DFT results

V2Mo2O11 (R-3m); r2SCAN+rVV10; volume of the unit cell (hexagonal axes): 616.0 Å³; number of formula units Z: 3; volume per atom: 13.69 Å³
TiVO4 (P-421m); MACE-MPA-0 (machine-learned potential); cell volume (12 atoms): 126.5 Å³
TiMo4RuAs4 (P4/m); r²SCAN; unit-cell volume (Z = 2): 315.6 Å³
MoIrCo (P2_1/m); PBEsol; unit cell volume: 78.47 Å³; number of atoms in the cell: 6; volume per atom: 13.08 Å³
HfWV2Si4 (Pm); PET-OMat-S (machine-learned potential); unit cell volume (8 atoms): 116.0 Å³
KYZnO3 (P6_3mc); HSE06; cell volume: 176.0 Å³; number of atoms in the cell: 12
Cd2NF (I4_1/amd); SevenNet-l3i5 (machine-learned potential); unit cell volume: 249.1 Å³; number of atoms in the cell: 16; volume per atom: 15.57 Å³
2H-copper scandium oxide (P6_3/mmc); rigid-ion Morse (force field); conventional cell volume: 101.8 Å³; number of atoms in the cell: 8; volume per atom: 12.72 Å³
Nb4MnB5 (Cmcm); r²SCAN; unit cell volume: 436.0 Å³; number of formula units Z: 4
SrMg4O5 (C2/m); PET-OMat-S (machine-learned potential); cell volume: 233.6 Å³; number of formula units Z: 2; volume per atom: 11.68 Å³
Zn2BN2Cl (C2/c); PET-MAD-S 1.6 (machine-learned potential); cell volume: 334.2 Å³; number of formula units Z: 4; volume per atom: 13.92 Å³
Sn2GeSi (P3m1); r²SCAN; cell volume: 223.9 Å³; number of formula units Z: 2; volume per atom: 27.99 Å³
BiSb3SeTe5 (Pm); r2SCAN+D3(BJ); unit cell volume (10 atoms): 323.9 Å³
Ni3AgN (Pm-3m); PBEsol; unit cell volume: 53.50 Å³; number of atoms in the cell: 5
MoMn2B4 (Immm); r²SCAN; unit cell volume: 119.6 Å³; number of formula units Z: 2
Zr2CuZn (P4/mmm); HSE12s; cell volume: 72.39 Å³; number of atoms in the cell: 4; volume per atom: 18.10 Å³
RbK2H2F (I4/mmm); PBEsol; cell volume V: 262.8 Å³; number of atoms in the cell: 12
Nb5Se4 (I4/m); MACE-MPA-0 (machine-learned potential); unit cell volume (Z = 2): 341.9 Å³
Ir3CuZn4 (Pmmm); r²SCAN; unit cell volume (8 atoms): 107.1 Å³; volume per atom: 13.38 Å³
LiSr3AlSb2Se2 (P2_1/c); r2SCAN+rVV10; unit-cell volume: 2085 Å³; number of atoms in the cell: 72
La2Si2O7 (C2/m); r²SCAN; cell volume (22 atoms): 323.4 Å³
Rb4Br2IClF4 (Amm2); r²SCAN; conventional cell volume (24 atoms): 654.7 Å³
Ti4NbCu3 (P4/mmm); HSE06 (remark: doubtful); volume of the unit cell: 123.2 Å³; number of atoms in the cell: 8; volume per atom: 15.40 Å³
Ba2LaTaO6 (Amm2); SevenNet-0 (machine-learned potential); unit cell volume: 363.6 Å³; number of atoms in the cell: 20